Simulation summary

formula	symmetry	functional	result
ZrSiN2O	Cc	GGA-PBEsol	conventional cell volume (20 atoms) 306.9 Å³
HgScSI	Pmmn	r2SCAN+D4	conventional cell volume 247.6 Å³; number of atoms in the cell 8
CaMo5O8	P21/c	r²SCAN	conventional cell volume (Z = 4) 642.3 Å³
LiZn2SbSe4	I-42m	r2SCANh	conventional cell volume (Z = 2) 410.2 Å³
KInSe2	P-4m2	r²SCAN	conventional cell volume 139.0 Å³; number of atoms in the cell 4
Sr2AlGeP	P21/m	MACE-MPA-0 (machine-learned potential)	conventional cell volume 289.6 Å³; number of atoms in the cell 10
PdAu3	I4/mmm	r²SCAN	conventional cell volume (Z = 2) 134.6 Å³
TaTe2	P63mc	PBE+D3(BJ)	conventional cell volume 304.1 Å³; number of atoms in the cell 12
BaMgPd2Zn2	P-3m1	r²SCAN	conventional cell volume 129.0 Å³; number of atoms in the cell 6
NiPtF6	R-3	GGA-PBE	conventional cell volume (hexagonal axes) 305.8 Å³; number of formula units Z 3
Nb3Mo2Rh	P4/mmm	r²SCAN	conventional cell volume (Z = 1) 98.90 Å³
PbHg3S4	I-42m	MACE-MPA-0 (machine-learned potential)	conventional cell volume (16 atoms) 467.7 Å³
TiNbO4	Cmmm	GGA-PBE	conventional cell volume (12 atoms) 136.1 Å³
ZrTeFI	R3m	DFT-LDA	conventional cell volume (hexagonal axes, Z = 3) 278.9 Å³
CaLaFeWO6	P21	r2SCAN+U	conventional cell volume (20 atoms) 249.2 Å³; volume per atom 12.46 Å³
MgRuCuSn	F-43m	r²SCAN	conventional cell volume 249.5 Å³; number of formula units Z 4
Rb3IO5	Cmcm	r²SCAN	conventional cell volume 699.5 Å³; number of atoms in the cell 36
Ce3MgAlS7	P63	r²SCAN	conventional cell volume (24 atoms) 543.8 Å³
CuAlSn2	P21	r²SCAN	conventional cell volume 1934 Å³; number of atoms in the cell 80; volume per atom 24.17 Å³
La2Mn2Cu15	R-3m	r²SCAN	conventional cell volume (hexagonal axes, 57 atoms) 816.2 Å³; volume per atom 14.32 Å³
BaPtSb	P63/mmc	r2SCAN+rVV10	conventional cell volume 176.2 Å³; number of atoms in the cell 6
BeGaNS	R3m	HSEsol	conventional cell volume (hexagonal axes, Z = 12) 593.8 Å³
ordered Cd0.5Zn0.5Te	I-42d	GGA-PBE	conventional cell volume 537.8 Å³; number of atoms in the cell 16
A15 V3Ir	Pm-3n	GGA-PBE	conventional cell volume 109.4 Å³; number of formula units Z 2
Nd4N2Se3	C2/m	r²SCAN	conventional cell volume (Z = 2) 461.5 Å³
Y4SnSbTe2	P2/m	r2SCAN+rVV10	conventional cell volume 236.6 Å³; number of formula units Z 1
infinite-layer CaCuO2	-	r2SCAN+U	conventional cell volume 46.72 Å³; number of atoms in the cell 4; volume per atom 11.68 Å³
Pb3O4	Pbam	SevenNet-l3i5 (machine-learned potential)	conventional cell volume (Z = 2) 249.2 Å³
Bi2SSe2	Pnma	r²SCAN	conventional cell volume (Z = 4) 561.0 Å³; volume per atom 28.05 Å³
Al2S3	R-3c	PET-OMat-S (machine-learned potential)	conventional cell volume (hexagonal axes, Z = 6) 526.1 Å³; volume per atom 17.54 Å³
AuN2Te	P-1	HSE06+D3(BJ)	conventional cell volume 204.4 Å³; number of formula units Z 2
MnGaSb2O6	P-1	r2SCAN+rVV10	conventional cell volume 294.2 Å³; number of formula units Z 2; volume per atom 14.71 Å³